DFT results

Compound	Space group	Theory	Result
Cr23C6-type B₆Fe₂₃	Fm3̄m	r2SCAN	cell volume (116 atoms) 1213 Å³
orthorhombic InMg₃Sn₂	Cmmm	r2SCAN	cell volume (Z = 2) 278.0 Å³; volume per atom 23.17 Å³
In4As3Sb	Pmm2	r²SCAN+SOC	cell volume 240.8 Å³; number of formula units Z 1
rhombohedral HfMg₄N₈Ta₃	R3̄m	r2SCAN	cell volume (hexagonal axes) 506.9 Å³; number of formula units Z 3
orthorhombic Al₃Pd₂Y₅	Cmcm	r2SCAN	cell volume (Z = 4) 966.8 Å³; volume per atom 24.17 Å³
tetragonal ClI₂InMg	P4/mmm	vdW-DF	cell volume 182.2 Å³; number of atoms in the cell 5
triclinic C₂₁H₁₉N₃O₄	P1	r²SCAN+rVV10	cell volume 431.0 Å³; number of formula units Z 1
monoclinic Al₃HfSi	Cm	r2SCAN	cell volume 166.2 Å³; number of formula units Z 2; volume per atom 16.62 Å³